Computed values

chalcopyrite GaAlP$_{2}$, $\mathrm{Co_{Ga}}$, in the growth environment that most promotes this defect by r2SCAN with HSE06 band edges → formation energy with Fermi level in mid gap 1.42 eV
Ca$_{3}$Si$_{8}$P$_{14}$ in P2$_{1}$/c, monoclinic, $\mathrm{Se_{P}}$, 4e site at (0.41, 0.1, 0.29), most favorable growth conditions for the defect by r2SCAN with HSE06 band edges → formation energy with Fermi level in mid gap 1.65 eV
paracelsian-type SrGa$_{2}$Si$_{2}$O$_{8}$, $\mathrm{N_{O}}$, 4e site at (0.27, 0.64, 0.01), most favorable growth conditions for the defect by r2SCAN with HSE06 band edges → formation energy with Fermi level in mid gap 2.56 eV
SrCaMgSbAs in Cmc2$_{1}$, orthorhombic, $\mathrm{V_{Mg}}$, in the growth environment that most promotes this defect by r2SCAN+rVV10 with HSE06 band edges → formation energy with Fermi level in mid gap 1.59 eV
BaSb$_{2}$B$_{2}$O$_{7}$ in R32, rhombohedral, $\mathrm{O_{i}}$, in the growth environment that most promotes this defect by r2SCAN with HSE06 band edges (remark: further charges may be stable) → formation energy with Fermi level in mid gap 1.59 eV
BaSbO$_{2}$Cl in Cmcm, orthorhombic, $\mathrm{S_{Cl}}$, in the growth environment that most promotes this defect by r2SCAN with HSE06 band edges → formation energy with Fermi level in mid gap 0.18 eV
Te$_{2}$SO$_{7}$ in Pmn2$_{1}$, orthorhombic, $\mathrm{H_{i}}$, in the growth environment that most promotes this defect by r2SCAN+rVV10 with HSE06 band edges → formation energy with Fermi level in mid gap 0.62 eV
Ba3Ir(CN)3 in P63/m, Si on N's site, in the growth that favours it most by r2SCAN with HSE06 band edges (remark: further charges may be stable) → formation energy with Fermi level in mid gap 2.81 eV
BiScO$_{4}$ in Cmmm, orthorhombic, $\mathrm{Zr_{Sc}}$, reservoirs: phases into which the host would decompose by r2SCAN with HSE06 band edges (remark: further charges may be stable) → formation energy with Fermi level in mid gap -0.63 eV
cubic CsK$_{2}$Sb, $\mathrm{O_{Sb}}$, in the growth environment that most promotes this defect by r2SCAN+rVV10 with HSE06 band edges → formation energy with Fermi level in mid gap 1.72 eV
4H-SiC in P6$_{3}$mc, hexagonal, $\mathrm{Si_{i}}$, in the growth environment that most promotes this defect by r2SCAN with HSE06 band edges (remark: further charges may be stable) → formation energy with Fermi level in mid gap 8.07 eV
Ga$_{7}$AlO$_{12}$ in P$\bar{1}$, triclinic, $\mathrm{Si_{Ga}}$, Wyckoff position 2i (0.09, 0.09, 0.7), at the chemical potential limit that most favours the defect by r2SCAN with HSE06 band edges → formation energy with Fermi level in mid gap -0.96 eV